Formula & Space group & Method & Depth of the self-trapped hole's level [eV] & Hole self-trapping energy [eV] & Depth of the level of a hole self-trapped on O [eV] \\
\hline
HfZr$_3$O$_8$ & P1, No. 1 & r²SCAN & 1.48 & 0.47 & 1.48 \\